K$_2$Se$_3$ (Immm) | r2SCAN+rVV10 | ΔE$_f$ -0.91 eV atom⁻¹